compound, space group, theory, result
FeCoGaSi, F-43m, r2SCAN, plasma frequency 3.78 eV; r.m.s. Fermi speed 5.41 ×10⁵ m/s; ρ0λ product 20.4 ×10⁻¹⁶ Ω m²
"NbAu₂(10-11)/Cu(110), fit 3", -, r2SCAN+rVV10, work of interfacial separation 2.98 J/m²; shortest nearest-neighbor distance across the interface 2.41 Å; contact potential 0.154 eV
Nb₆Mo₅Mn, Immm, r2SCAN, "normalized volume derivative of the magnetic moment, (V/M)(dM/dV) 2.59; bulk modulus (K) 188 GPa"
Ru₂BeGe(110) slab, Fm-3m, "RPA, on RPBE's structures", E_ads^RPA(CO) -1.68 eV